Simulation summary

At the DFT-r2SCAN level, ScMg2Ni9 (R-3m) shows a unit cell volume (hexagonal axes) of 454.0 Å³ and a number of atoms in the cell of 36.